Calculated properties

Q: What does r2SCAN+U give for Mg2 Ni1 O8 Ta2 (C2/c, no. 15)?
A: The formation energy from the elements is -2.88 eV/atom.

Q: What does r²SCAN give for MnAlSi (Pnma)?
A: The bulk elastic modulus is 191 GPa.

Task: estimate the SG4 result for Cu3Si (Pmmn).
Answer: average DOS within approximately ±0.4 eV of the Fermi level 0.262 states/eV per atom

Q: What does r2SCAN+rVV10 give for the 193Ir nuclear gamma resonance (NGR) spectrum of Bi34 Br37 Ir3 (P1, no. 1)?
A: The mean isomer shift δ with respect to metallic iridium is -0.16 mm/s.

Task: estimate the HSE06 result for Ge on Cu's site in Cu2CdGeSe4 (Pmn21).
Answer: ε(+1/0) − E_v 0.94 eV and E_c − ε(+1/0) 0.00 eV

Task: estimate the MS1 result for wurtzite GaP (uniaxial [11-20] strain of +1.6%).
Answer: strain energy 3.114 meV per atom and axial stress under uniaxial loading (tensile positive) 2.721 GPa

Task: estimate the LDA result for Nb1 Si1 Ta1 (I4/mmm, no. 139).
Answer: average DOS within approximately ±0.4 eV of the Fermi level 0.569 states/eV per atom

Q: What does r2SCAN+rVV10 give for Bi1 Pb2 Sr1 (P4/mmm, no. 123)?
A: The formation energy from the elements is -0.48 eV/atom.